[HSE06] Ra2LaCu2CoO7 (Pmmm, orthorhombic): theoretical smallest valence-to-conduction band separation at the same k-point = 1.62 eV, theoretical band-gap energy (incl. SOC) = 1.60 eV
[r2SCAN] V2IrN (R-3m): closest V–N contact distance = 1.97 angstrom, closest V–Ir contact distance = 2.70 angstrom
[r2SCAN] HfRh3B(110) slab (Pm-3m, cubic), outermost layer 2 Rh, subsurface HfRhB: vacuum work function = 3.95 eV
[r2SCAN] Nd3CuSiS7 (P63), at 300 K: wavenumber below which modes carry 50% of the heat in a polycrystal with 100 nm grains = 47 cm⁻¹, wavenumber below which modes carry 90% of the heat in a polycrystal with 100 nm grains = 122 cm⁻¹
[HSE06] beta-Si3N4, vacancy–C defect pair (V_Si–C_Si) (remark: C_Si–v_Si(-4) may not be converged; C_Si–v_Si can rearrange into a lower defect; v_Si(-4) may not be converged; v_Si can rearrange into a lower defect): complex binding energy (energy cost of separating the pair) for C_Si^0 + V_Si^4- ⇌ (C_Si–V_Si)^4- = 0.96 eV
[r²SCAN+rVV10 shifted to the HSE06 gap] C26H20N6 (P-1, triclinic): theoretical onset energy in excess of the band gap E_g = 0.03 eV, direct absorption edge (α = 10 μm⁻¹) = 1.94 eV, optical absorption coefficient for vertical transitions at a wavelength of 589 nm = 2.8 per μm, ideal solar cell efficiency for a 0.5 μm thick absorber with direct absorption only = 18.2 %
[HSE06+SOC] ZnInAsSe (R3m, rhombohedral), p-type conduction: maximum PF/τ at 300 K = 4.6 ×10¹⁰ W/(m K² s), maximum PF/τ at 600 K = 15 ×10¹⁰ W/(m K² s), maximum PF/τ at 900 K = 30 ×10¹⁰ W/(m K² s)
[r2SCAN] Rb2Li2GeO4 (P-1, triclinic): averaged Rb self-IFC = 45 N/m, averaged Li self-IFC = 87 N/m, averaged Ge self-IFC = 582 N/m, averaged O self-IFC = 199 N/m
[HSE06] CsKBaMnBr6 (P3m1, trigonal): formation energy per atom = -1.90 eV per atom
[r2SCAN] Na2PdS8O26 (P21/c, monoclinic): theoretical VBM–CBM gap = 2.19 eV
[r2SCAN] TaPd6Bi (P4/mmm), neutral Pd vacancy (next to 8 Pd and 4 Ta), 32-atom cell, from the pure elements: formation energy = 1.82 eV
[r2SCAN] CaTi2O5 (Pmmn, orthorhombic), at 300 K: κ_L along a in a single 100 nm grain = 7.2 W/m·K, lattice thermal conductivity κ_L of an individual 100 nm crystallite along the b axis = 4.2 W/m·K, single-grain lattice thermal conductivity κ_l (c axis, 100 nm grain) = 3.4 W/m·K
[r²SCAN+rVV10 with HSE06 band edges] rhombohedral CuInO2 (01-12) on top of cubic PbSe (110): valence-band edge of CuInO2 above that of PbSe = -0.75 eV
[r2SCAN] Rb2SeOF4 (Cmcm, orthorhombic): elastic stiffness C44 = 8.3 GPa, elastic stiffness C55 = 21.6 GPa, elastic stiffness C66 = 10.6 GPa
[r2SCAN] Co2Ge (Pnma, orthorhombic), no spin: mean density of states in a window of roughly ±0.4 eV centred on E_F = 0.978 states/eV per atom, relative energy (reference: run with ferromagnetic initial moments) = 97.35 meV per Co atom
[r²SCAN+SOC] C20H12FeN8Pd (P-1), electrons (remark: The undoped crystal's own electrons and holes change the coefficient by 10 μV/K or more up to 10¹⁸ per cm³ at 900 K, and the second set's often at heavier doping and lower temperature too. Those values hang on the gap, and on giving electrons and holes the same relaxation time. r2SCAN usually makes a gap too narrow; The electrons are so heavy that they may hop rather than move in bands, which the calculation assumes): maximum PF/τ at 300 K = 1.7 ×10¹⁰ W/(m K² s), maximum PF/τ at 600 K = 0.99 ×10¹⁰ W/(m K² s), maximum PF/τ at 900 K = 0.83 ×10¹⁰ W/(m K² s)